First-principles data

[r2SCAN] SrPdIn2 (Cmcm, #63): λ_e-ph = 0.37, partial λ of the lowest three phonon branches relative to λ_tot = 32 %, superconducting transition temperature = 0.00 K, T_c^aniso = 0.00 K, Sommerfeld constant γ including the electron-phonon factor (1 + λ) = 5.4 mJ/(K² mol of formula units), density of states at the Fermi level for both spins = 0.42 per eV per atom
[r2SCAN] Au5Sn (R32, #155): λ_e-ph = 0.58, partial λ of the lowest three phonon branches relative to λ_tot = 37 %, superconducting transition temperature = 0.84 K, T_c^aniso = 0.86 K, T_c^McMillan = 0.96 K, Tc (Allen-Dynes) = 0.99 K; vs measured: superconducting temperature 1.1 K
[r2SCAN] CuInSn (F-43m): λ_e-ph = 0.41, partial λ of the lowest three phonon branches relative to λ_tot = 43 %, superconducting transition temperature = 0.24 K, T_c^aniso = 0.28 K, T_c^McMillan = 0.28 K, Tc (Allen-Dynes) = 0.29 K
[r2SCAN] TaW3 (P4/mmm, #123): λ_e-ph = 0.16, partial λ of the lowest three phonon branches relative to λ_tot = 28 %, superconducting transition temperature = 0.00 K, T_c^aniso = 0.00 K, Sommerfeld constant γ including the electron-phonon factor (1 + λ) = 3.5 mJ/(K² mol of formula units), density of states at the Fermi level for both spins = 0.32 per eV per atom
[r2SCAN] Ca2N (R-3m): λ_e-ph = 0.10, partial λ of the lowest three phonon branches relative to λ_tot = 35 %, superconducting transition temperature = 0.00 K, T_c^aniso = 0.00 K, Sommerfeld constant γ including the electron-phonon factor (1 + λ) = 2.0 mJ/(K² mol of formula units), density of states at the Fermi level for both spins = 0.26 per eV per atom
[r2SCAN] Sr2N (R-3m): λ_e-ph = 0.08, partial λ of the lowest three phonon branches relative to λ_tot = 32 %, superconducting transition temperature = 0.00 K, T_c^aniso = 0.00 K, Sommerfeld constant γ including the electron-phonon factor (1 + λ) = 2.2 mJ/(K² mol of formula units), density of states at the Fermi level for both spins = 0.29 per eV per atom
[r2SCAN] BaMg2Si2 (I4/mmm): λ_e-ph = 0.21, partial λ of the lowest three phonon branches relative to λ_tot = 16 %, superconducting transition temperature = 0.00 K, T_c^aniso = 0.00 K, Sommerfeld constant γ including the electron-phonon factor (1 + λ) = 2.1 mJ/(K² mol of formula units), density of states at the Fermi level for both spins = 0.15 per eV per atom
[r2SCAN] Hf2In5 (P4/mbm, #127): λ_e-ph = 0.28, partial λ of the lowest three phonon branches relative to λ_tot = 9 %, superconducting transition temperature = 0.00 K, T_c^aniso = 0.00 K, Sommerfeld constant γ including the electron-phonon factor (1 + λ) = 9.2 mJ/(K² mol of formula units), density of states at the Fermi level for both spins = 0.44 per eV per atom
[r2SCAN] CaPdCd (Pnma, #62): λ_e-ph = 0.21, partial λ of the lowest three phonon branches relative to λ_tot = 20 %, superconducting transition temperature = 0.00 K, T_c^aniso = 0.00 K, Sommerfeld constant γ including the electron-phonon factor (1 + λ) = 3.5 mJ/(K² mol of formula units), density of states at the Fermi level for both spins = 0.41 per eV per atom
[r2SCAN] ScNi4As2 (P4_2/mnm, #136): λ_e-ph = 0.26, partial λ of the lowest three phonon branches relative to λ_tot = 14 %, superconducting transition temperature = 0.00 K, T_c^aniso = 0.00 K, Sommerfeld constant γ including the electron-phonon factor (1 + λ) = 11 mJ/(K² mol of formula units), density of states at the Fermi level for both spins = 0.52 per eV per atom
[r2SCAN] L21 ScCu2Al: λ_e-ph = 0.30, partial λ of the lowest three phonon branches relative to λ_tot = 54 %, superconducting transition temperature = 0.00 K, T_c^aniso = 0.00 K, Sommerfeld constant γ including the electron-phonon factor (1 + λ) = 4.5 mJ/(K² mol of formula units), density of states at the Fermi level for both spins = 0.36 per eV per atom
[r2SCAN] Heusler NdAg2In: λ_e-ph = 0.45, partial λ of the lowest three phonon branches relative to λ_tot = 61 %, T_c (superconducting, no 4f moments) = 0.24 K, superconducting critical temperature T_c in anisotropic theory with 4f magnetism ignored = 0.25 K, McMillan T_c neglecting 4f magnetic moments = 0.30 K, Allen-Dynes superconducting critical temperature in the absence of 4f moments = 0.30 K
[r2SCAN] Ca2YAg3 (P4/mmm, #123): λ_e-ph = 0.36, partial λ of the lowest three phonon branches relative to λ_tot = 30 %, superconducting transition temperature = 0.00 K, T_c^aniso = 0.00 K, Sommerfeld constant γ including the electron-phonon factor (1 + λ) = 14 mJ/(K² mol of formula units), density of states at the Fermi level for both spins = 0.74 per eV per atom
[r2SCAN] BaAg2Ge2 (I4/mmm): λ_e-ph = 0.39, partial λ of the lowest three phonon branches relative to λ_tot = 31 %, superconducting transition temperature = 0.17 K, T_c^aniso = 0.19 K, T_c^McMillan = 0.21 K, Tc (Allen-Dynes) = 0.21 K
[PBEsol with spin–orbit coupling] Hf3In (Pm-3m, #221): λ_e-ph = 0.35, partial λ of the lowest three phonon branches relative to λ_tot = 36 %, superconducting transition temperature = 0.00 K, T_c^aniso = 0.00 K, Sommerfeld constant γ including the electron-phonon factor (1 + λ) = 9.0 mJ/(K² mol of formula units), density of states at the Fermi level for both spins = 0.70 per eV per atom
[PBEsol with spin–orbit coupling] Hf2Ga (I4/mcm, #140): λ_e-ph = 0.50, partial λ of the lowest three phonon branches relative to λ_tot = 27 %, superconducting transition temperature = 0.92 K, T_c^aniso = 1.0 K, T_c^McMillan = 1.0 K, Tc (Allen-Dynes) = 1.1 K; vs measured: superconducting temperature 0.21 K (C16 (Al2Cu type))
[r2SCAN] CaZn2 (P63/mmc): λ_e-ph = 0.42, partial λ of the lowest three phonon branches relative to λ_tot = 18 %, superconducting transition temperature = 0.34 K, T_c^aniso = 0.37 K, T_c^McMillan = 0.38 K, Tc (Allen-Dynes) = 0.39 K
[PBEsol] MnCoAl2 (P4/mmm, #123): minority-spin electron-phonon coupling constant λ = 0.24, minority-spin transport electron-phonon coupling constant = 0.29
[r2SCAN] HoAl2 (Fd-3m): λ_e-ph = 0.43, partial λ of the lowest three phonon branches relative to λ_tot = 24 %, T_c (superconducting, no 4f moments) = 0.63 K, superconducting critical temperature T_c in anisotropic theory with 4f magnetism ignored = 0.70 K, McMillan T_c neglecting 4f magnetic moments = 0.74 K, Allen-Dynes superconducting critical temperature in the absence of 4f moments = 0.75 K
[PBEsol with spin–orbit coupling] Ta3B4 (Immm): λ_e-ph = 0.36, partial λ of the lowest three phonon branches relative to λ_tot = 24 %, superconducting transition temperature = 0.19 K, T_c^aniso = 0.23 K, T_c^McMillan = 0.23 K, Tc (Allen-Dynes) = 0.23 K
[r2SCAN] MgPt5As (P4/mmm, #123): λ_e-ph = 0.24, partial λ of the lowest three phonon branches relative to λ_tot = 29 %, superconducting transition temperature = 0.00 K, T_c^aniso = 0.00 K, Sommerfeld constant γ including the electron-phonon factor (1 + λ) = 7.9 mJ/(K² mol of formula units), density of states at the Fermi level for both spins = 0.39 per eV per atom
[r2SCAN] Y2ZrN3 (P-3m1): λ_e-ph = 0.42, partial λ of the lowest three phonon branches relative to λ_tot = 12 %, superconducting transition temperature = 0.94 K, T_c^aniso = 1.0 K, T_c^McMillan = 1.1 K, Tc (Allen-Dynes) = 1.1 K
[PBEsol with spin–orbit coupling] CrSi2-type HfSn2: λ_e-ph = 0.34, partial λ of the lowest three phonon branches relative to λ_tot = 20 %, superconducting transition temperature = 0.00 K, T_c^aniso = 0.00 K, Sommerfeld constant γ including the electron-phonon factor (1 + λ) = 3.9 mJ/(K² mol of formula units), density of states at the Fermi level for both spins = 0.42 per eV per atom
[PBEsol with spin–orbit coupling] LaBiS (P4/nmm): λ_e-ph = 0.18, partial λ of the lowest three phonon branches relative to λ_tot = 34 %, superconducting transition temperature = 0.00 K, T_c^aniso = 0.00 K, Sommerfeld constant γ including the electron-phonon factor (1 + λ) = 1.3 mJ/(K² mol of formula units), density of states at the Fermi level for both spins = 0.16 per eV per atom